Calculated properties

Compound & Space group & Theory & Unit cell volume [Å³] & Number of formula units Z \\
\hline
Sc2PSb & P63/mmc & HISS+SOC & 174.8 & 2 \\